Q: What does r2SCAN+rVV10 give for KNa2PuBr6 in R3?
A: The unit cell volume (hexagonal axes, Z = 3) is 986.7 Å³ and the volume per atom is 32.89 Å³.

Q: What does DFT-PBE give for AlLi9 in No. 166?
A: The volume of the conventional unit cell (hexagonal axes) is 556.5 Å³ and the number of formula units Z is 3.

Q: What does DFT-PBE give for C49 zirconium disilicide?
A: The unit cell volume (Z = 4) is 201.4 Å³.

Task: estimate the PET-OMAD-S (machine-learned potential) result for HfHgAg2STe3 in No. 8.
Answer: unit cell volume (16 atoms) 480.5 Å³

Q: What does r2SCAN+rVV10 give for AuBaO2Br in No. 40?
A: The volume of the unit cell (Z = 4) is 432.8 Å³.

Q: What does PET-MAD-S 1.6 (machine-learned potential) give for SiC (silicon carbide) in No. 156?
A: The unit cell volume is 103.5 Å³ and the number of atoms in the cell is 10.

Q: What does DFT-r2SCAN give for Pt2MgSc2 in No. 127?
A: The cell volume is 190.3 Å³ and the number of atoms in the cell is 10.

Task: estimate the DFT-PBEsol result for Tl2LaCsI6 in No. 146.
Answer: unit-cell volume (hexagonal axes, Z = 3) 1475 Å³

Q: What does DFT-PBE give for Na2AuAs in Cmcm?
A: The unit cell volume (Z = 4) is 371.2 Å³.

Q: What does DFT-r2SCAN give for Sn5GaMn6Zr in No. 187?
A: The cell volume V is 235.9 Å³ and the number of atoms in the cell is 13.

Task: estimate the MACE-MPA-0 (machine-learned potential) result for BiCaLi in No. 62.
Answer: cell volume 316.0 Å³, number of formula units Z 4 and volume per atom 26.33 Å³

Task: estimate the DFT-r2SCAN result for Si3As4S12 in No. 215.
Answer: unit-cell volume (Z = 1) 795.5 Å³ and volume per atom 41.87 Å³